First-principles data

HSE06 gives tetragonal InSc3S6 (space group I41/amd) a total spin moment of 0.00 μB per formula unit.
r2SCAN gives monoclinic ReBaN3 (space group C2/c) a total spin moment of 0.00 μB per formula unit.
LAK predicts that antiperovskite GaCo3N has a total spin moment of 3.81 μB per formula unit.
r²SCAN+rVV10 predicts that rhombohedral IrLa2I2 (space group R-3m) has a total spin moment of 0.00 μB per formula unit.
PBEsol gives monoclinic Ni6PdFe2 (space group C2/m) (remark: another spin order may be lower) a total spin moment of 9.58 μB per formula unit.
r2SCAN gives orthorhombic BiRb2CsO4 (space group Pmn21) a total spin moment of 0.00 μB per formula unit.
r²SCAN+rVV10 gives BaB3N3F2 (space group P-1) a total spin moment of 0.00 μB per formula unit.
r²SCAN+U predicts that Hg2Ni3WO8 (space group P4332) (remark: the magnetic order is undecided) has a total spin moment of 2.00 μB per formula unit.